First-principles data

Formula & Space group & System & Functional & Thermoelectric power (TEP) at 600 K with doping of 1e+18 per cubic centimetre [uV/K] & Thermoelectric power (TEP) at 600 K with doping of 1e+19 per cubic centimetre [uV/K] & Thermoelectric power (TEP) at 600 K with doping of 1e+20 per cubic centimetre [uV/K] & Thermoelectric power (TEP) at 600 K with doping of 1e+21 per cubic centimetre [uV/K] \\
\hline
Tc$_{2}$P$_{3}$ & C2/m, no. 12 & electrons & HSE06+SOC & 4 & 4 & 4 & 3 \\